With PET-MAD-S 1.6 (machine-learned potential), we obtain for Al₃As₂P₃SbTl₃ (P31m) a unit-cell volume (Z = 1) of 314.3 Å³.
Calculations on CMgSc₃ (Pm-3m) with DFT (PBEsol) yield a unit cell volume (5 atoms) of 95.65 Å³ and a volume per atom of 19.13 Å³.
With SevenNet-l3i5 (machine-learned potential), we obtain for CoSiZr (Cmcm) a cell volume of 179.0 Å³, a number of formula units Z of 4 and a volume per atom of 14.91 Å³.
Calculations on Cs₃F₈Li₂Sc (P-3m1) with r2SCAN meta-GGA yield a volume of the conventional unit cell (Z = 1) of 251.0 Å³ and a volume per atom of 17.93 Å³.